vdW-DF3-opt2 gives molybdenum diboride (MoB2) (No. 166) an E_f of -0.35 eV per atom. When MoB2 (phase not stated) is measured, the formation enthalpy is -23 kcal/mol (298 K).
GGA-PBEsol gives GaAl3Pt4Ge4 (No. 215) an E_f of -0.62 eV per atom.
DFT-LDA gives Hg3ZnSe4 (I-42m) an E_f of -0.32 eV per atom.
r²SCAN gives Al2Cu3La (No. 65) an E_f of -0.40 eV per atom.
r2SCAN+rVV10 gives Au2GeTe2Se (No. 36) an E_f of 0.03 eV per atom.
HSE gives SnCdBeO4 (No. 112) an E_f of -1.72 eV per atom.
r²SCAN gives BiInPd2 (No. 123) an E_f of -0.36 eV per atom.
HSE06+D3 gives Ga6TeSe4S4 (No. 59) an E_f of -0.65 eV per atom.
HSE gives Ca2Au10AlGa (P-4m2) (remark: doubtful: it includes the strain energy of another functional's geometry) an E_f of -0.45 eV per atom.
r²SCAN gives Be5Zn2Hg3Te10 (No. 82) an E_f of -0.39 eV per atom.
SevenNet-l3i5 (machine-learned potential) gives Co7Fe (No. 187) an E_f of -0.02 eV per atom.
r²SCAN predicts that Ca2GeS4 (No. 62) has an E_f of -1.61 eV per atom.
PET-OMat-S (machine-learned potential) predicts that Ta5V4 (No. 139) has an E_f of 0.04 eV per atom.
r²SCAN gives Ni12MnFe3 (No. 123) an E_f of -0.16 eV per atom.
HSE gives Cd2Cu2Ba2O5 (No. 12) an E_f of -1.40 eV per atom.
optB86b-vdW predicts that ZnAgAuHf (No. 216) has an E_f of -0.28 eV per atom.
r2SCAN+U gives Mg2NiSe2O6Cl2 (No. 12) an E_f of -1.63 eV per atom.
r²SCAN predicts that AlMnAsSe (No. 25) has an E_f of -0.77 eV per atom.
HSE predicts that Zn2IrY3Mg3 (No. 189) (remark: doubtful: it includes the strain energy of another functional's geometry) has an E_f of -0.41 eV per atom.
GGA-PBEsol gives Zn7MgSSe7 (No. 156) an E_f of -0.74 eV per atom.
r²SCAN predicts that Ni2TiZr (No. 166) has an E_f of -0.37 eV per atom.
r²SCAN gives AlMn2CrB4 (No. 47) an E_f of -0.40 eV per atom.
r²SCAN gives ZrRe4Ge2 (P42/mnm) an E_f of -0.21 eV per atom.
optPBE-vdW predicts that BiOF (P63mc) has an E_f of -1.89 eV per atom.
WC predicts that Zn3STe2 (No. 44) (remark: doubtful: it includes the strain energy of another functional's geometry) has an E_f of -0.42 eV per atom.
MACE-MPA-0 (machine-learned potential) gives Na2Ag3Br5 (C2/m) an E_f of -0.95 eV per atom.
revTPSS gives alpha-AlCe3 an E_f of -0.13 eV per atom. Experiment gives AlCe3 (P63/mmc) a formation enthalpy of -22 kcal/mol (298 K).
vdW-DF-cx gives CdAg2SiSe2Te2 (No. 6) (remark: doubtful: it includes the strain energy of another functional's geometry) an E_f of -0.13 eV per atom.
WC predicts that AgScSr2Te4 (No. 10) (remark: doubtful: it includes the strain energy of another functional's geometry) has an E_f of -1.15 eV per atom.
PET-MAD-S 1.6 (machine-learned potential) gives In3Rh2Ru (No. 139) (I4/mmm site ordering, fraction of unlike pairs = 67%) an E_f of -0.37 eV per atom.
WC predicts that NiIrMnTa (No. 47) has an E_f of -0.37 eV per atom.
r2SCAN+rVV10 gives BiAuSr (No. 186) an E_f of -0.83 eV per atom.